Computed values

When In3ScO6 (space group R3) is calculated with RPBE (remark: doubtful), the directional harmonic mean hole mass ⟨1/m_h*⟩⁻¹ is 2.063 m0.
When tetragonal PbTiO3 (space group P4mm) (-1% biaxial strain in the (001) plane) is calculated with vdW-DF2, the directional harmonic mean hole mass ⟨1/m_h*⟩⁻¹ is 0.516 m0.
When Rh5Zn2SiB2 (space group P4/mbm) is calculated with a learned potential, quasi-harmonic to first order, on a structure that the potential relaxed and DFT didn't, the MLIP-predicted CLTE at T = 300 K, averaged over the three axes is 9.3 10⁻⁶/K, the MLIP-predicted mean CLTE, 300 K to 1000 K is 10.2 10⁻⁶/K, the average Grüneisen parameter at 300 K from a machine-learning potential is 2.16, the MLIP-predicted isochoric thermal pressure coefficient at 300 K is 6.53 MPa/K, the α_a(300 K) from a machine-learned interatomic potential is 9.6 10⁻⁶/K and the MLIP-predicted axial thermal expansion coefficient α_b at 300 K is 9.6 10⁻⁶/K.
We ran hybrid DFT (HSE06) on cubic LiPbF3 (space group Pm-3m) and found that its calculated energy band gap is 5.19 eV.
When hexagonal LaZn3N3 (space group P63/m) is calculated with hybrid DFT (HSE06), the formation energy from the elements is -0.41 eV atom⁻¹.
We ran DFT (r2SCAN) on tetragonal Cs2NiCl5 (space group P4/mmm) and found that its net spin moment is 0.00 μB/atom.
When rhombohedral Ti2Te3 (space group R3m) is calculated with r2SCAN+D4 (remark: the magnetic order is undecided), the net spin moment is 0.40 μB/atom.
We ran r2SCAN+rVV10 on monoclinic Cs2CoO2 (space group C2/m) and found that its net spin moment is 0.00 μB/atom.